Simulation summary

1. β-Al1.25Ga0.75O3/β-In0.25Ga1.75O3 on β-Al0.25Ga1.75O3(001): a dielectric-dependent hybrid + SOC (remark: this method failed a lab check: barrier for holes) band offset VBM(β-Al1.25Ga0.75O3) − VBM(β-In0.25Ga1.75O3) -0.217 eV
2. Sc6Ru5Si (Cmmm): r²SCAN bare Drude plasma energy 4.46 eV, lowest principal unscreened plasma frequency 3.86 eV, lowest-energy plasmon 13.01 eV, solar absorptance at zero transmittance 43 %, T_vis of a 10 nm film 31 %, spectral extent of optical hyperbolicity 0.00 eV
3. PtSi2(100) surface (Pnnm, No. 58), 11.3 Å thick film: PET-MAD-S 1.6 (machine-learned potential) surface formation energy 1.9 J m⁻²
4. HfMn2As2 (I4/mmm, No. 139), under biaxial strain of -1% in the (110) plane: PET-OMat-S (machine-learned potential) V/N 15 Å³ per atom